Computed values

With r²SCAN+U, we obtain for Sr2FeO2(BO3) in #46 a cell volume of 433.8 Å³ and a number of atoms in the cell of 36.